Calculated properties

Crystal, Space group, Functional, Cell volume [Å³], Number of formula units Z
Mn9O10, C2/m, r2SCAN+U, 423.3, 2